Task: estimate the r²SCAN result for Al2GaGe2RhSc3 (space group No. 38).
Answer: temperature coefficient of resistivity at room temperature 0.38 % per K, electrical resistivity at 77 K 5.3 μΩ cm, resistivity of a 8 nm nanowire along the most favorable of the three axes at room temperature 60 μΩ cm, 300 K current-weighted mean free path of conduction electrons 7.9 nm, Drude scattering time τ at room temperature 15 fs and electronic part of the thermal conductivity at room temperature derived from the electrical resistivity via the W–F law 17 W m-1 K-1

Q: What does r²SCAN give for Ba3Ga4Si2 (space group C2/m)?
A: The temperature coefficient of resistivity at room temperature is 0.35 % per K, the electrical resistivity at 77 K is 27 μΩ cm, the resistivity of a 8 nm nanowire along the most favorable of the three axes at room temperature is 120 μΩ cm, the 300 K current-weighted mean free path of conduction electrons is 2.6 nm, the Drude scattering time τ at room temperature is 6.1 fs and the electronic part of the thermal conductivity at room temperature derived from the electrical resistivity via the W–F law is 5.5 W m-1 K-1.

Q: What does r²SCAN give for rock-salt hafnium carbide (space group No. 225)?
A: The temperature coefficient of resistivity at room temperature is 0.51 % per K, the electrical resistivity at 77 K is 0.96 μΩ cm, the 300 K current-weighted mean free path of conduction electrons is 25 nm, the Drude scattering time τ at room temperature is 28 fs, the electronic part of the thermal conductivity at room temperature derived from the electrical resistivity via the W–F law is 56 W m-1 K-1 and the unscreened plasma frequency is 3.7 eV.

Task: estimate the r²SCAN result for CN5Ti6 (space group No. 12).
Answer: temperature coefficient of resistivity at room temperature 0.46 % per K, electrical resistivity at 77 K 1.2 μΩ cm, resistivity of a 8 nm nanowire along the most favorable of the three axes at room temperature 31 μΩ cm, 300 K current-weighted mean free path of conduction electrons 5.3 nm, Drude scattering time τ at room temperature 8.5 fs and electronic part of the thermal conductivity at room temperature derived from the electrical resistivity via the W–F law 37 W m-1 K-1